DFT results

We ran r2SCAN+rVV10 on SrSnSb (space group P4/nmm) and found that its bulk resistivity times mean free path along the axis where the product is largest is 52.5 ×10⁻¹⁶ Ω m². When Sc4Rh2Pt3 (space group C2/m) is calculated with r2SCAN meta-GGA, the average QTAIM atomic volume of Sc is 10.0 Å3, the average QTAIM atomic volume of Rh is 20.8 Å3 and the average QTAIM atomic volume of Pt is 23.4 Å3. We ran r2SCAN+rVV10 on amorphous Sn51Ga49 oxide (remark: a learned potential made the glass) and found that its specific mass is 6.07 g/cm^3. When Li7Ti5O12 (space group P1) is calculated with HSE06 hybrid DFT, the theoretical minimum direct band gap is 1.64 eV. When Ba6N3HBr2 (space group P-3m1) is calculated with r2SCAN+rVV10, the modulus of rigidity is 20.3 GPa, the tensile modulus is 52.3 GPa, the negative ratio of transverse to axial strain is 0.29, the volumetric mass density is 5.26 g/cm^3, the bulk modulus (K) is 41.1 GPa and the A^U is 0.71. We ran TASK on a sheet of LaH2Cl (space group R-3m) (2 layers) and found that its E_vac − E_CBM is 3.2 eV. We ran r2SCAN meta-GGA on a neutral V_In center in In3AsSe6 (space group P-1) and found that its net magnetic moment of the vacancy supercell relative to the pristine supercell is 0.00 Bohr magnetons. We ran r2SCAN+rVV10 on KAg2InCl6 (space group R3) and found that its ΔH_f is -1.3 eV atom⁻¹. When Y2PdPt9 (space group P4/mmm) is calculated with r2SCAN meta-GGA, the average QTAIM atomic volume of Y is 12.0 Å3, the average QTAIM atomic volume of Pd is 14.0 Å3 and the average QTAIM atomic volume of Pt is 17.8 Å3. When CdZnSeS (space group R3m) is calculated with phonons at Γ and the response to a field (r2SCAN+rVV10), the total (electronic + ionic) dielectric constant passed to AMSET is 9.2 and the effective polar-optical-phonon (POP) energy is 33 meV. We ran r2SCAN+DMFT at 600 K on LaAg3Ni4O12 (space group Im-3) and found that its magnetic-ion contribution to the states at the poorer edge of the DMFT gap (0 if there is no gap or a wide band sets it) is 0.00 %. When B2 PrCd (110) on a cubic ZnSe (110) substrate is calculated with r2SCAN+rVV10, the shortest interfacial contact distance is 2.86 Å and the interface dipole potential is -0.977 eV. We ran r2SCAN shifted to the HSE06 gap on Ba2Ca(BO3)2 (space group R-3m) and found that its direct optical absorption onset E_onset at 1 μm⁻¹ is 6.74 eV, its theoretical E_onset − E_g is 0.73 eV, its direct optical absorption onset E_onset at 10 μm⁻¹ is 7.15 eV, its α_direct at λ = 589 nm is 0.00 per μm and its maximum theoretical PV efficiency for a 0.5-micrometer-thick absorber (direct absorption only) is 0.0 %. When a Sn_Sb center in antimony(III) sulfide (Sb2S3) (space group C2/m) (4i, frac. coords. 0.25 0 0.68, growth conditions minimizing the defect's E_form) is calculated with r2SCAN+rVV10 with HSE06 band edges (remark: further charges may be stable), the defect formation energy E^f for a mid-gap Fermi level is 0.48 eV. We ran r2SCAN meta-GGA on Fr2AmF6 (space group P-3m1) and found that its theoretical E_gap is 1.3 eV. We ran r2SCAN meta-GGA on Ti4CuBi2 (space group I4/mcm) and found that its magnetic moment per atom is 0.7 Bohr magnetons per atom. We ran r2SCAN meta-GGA on ScIrAs (space group P-62m) and found that its R(450 nm) is 43 %, its R(550 nm) is 45 %, its R(633 nm) is 45 % and its R(650 nm) is 45 %. When Th2RuSe (space group R-3m) is calculated with r2SCAN+rVV10, the electron occupation of the 6d subshell per thorium atom is 2.5, the occupied Th 6d band center relative to the Fermi level is -2.64 eV, the electron occupation of the 5f subshell per thorium atom is 0.6, the occupied Th 5f band center relative to the Fermi level is -2.06 eV, the electron occupation of the 4d subshell per ruthenium atom is 7.4 and the occupied Ru 4d band center relative to the Fermi level is -2.37 eV. When ZrZnGa2 (space group P4/mmm) (under an applied pressure of 1.5 GPa) is calculated with DFT (PBEsol), the volume per atom is 16 Å³ per atom. When Y2ScAgO (space group P4/mmm) is calculated with r2SCAN meta-GGA, the 11 component of the elastic stiffness tensor in Voigt notation is 158 GPa, the 12 component of the elastic stiffness tensor in Voigt notation is 35.7 GPa, the 13 component of the elastic stiffness tensor in Voigt notation is 67.3 GPa, the 33 component of the elastic stiffness tensor in Voigt notation is 171 GPa, the 44 component of the elastic stiffness tensor in Voigt notation is 52.4 GPa and the 66 component of the elastic stiffness tensor in Voigt notation is 53.2 GPa. When a film of TiIr3 on AlN (000-1) is calculated with r2SCAN with HSE06 band edges (remark: this method failed its lab check), the Schottky barrier to the conduction band is 2.77 eV and the Schottky barrier to the valence band is 2.84 eV. We ran vdW-DF3-opt2 on Ba2ZnAsSb(100) surface (space group P21/m) (14.9 Å thick film) (remark: doubtful: it includes the strain energy of another functional's geometry) and found that its γ_surf is 0.4 J/m^2. When γ′-tetrairon mononitride(111) surface (space group Pm-3m) (terminated by N over 4 Fe and, on the other side, terminated by 4 Fe over N) is calculated with r2SCAN meta-GGA, the averaged surface energy E_surf is 2.15 J/m^2 and the average isotropic surface stress (positive = tensile) is 1.9 N/m. We ran r2SCAN meta-GGA on monoclinic tungstic oxide (space group P21/c) (T/K = 300) and found that its phonon frequency below which 50% of the heat is carried is 80 cm⁻¹ and its phonon frequency below which 90% of the heat is carried is 310 cm⁻¹.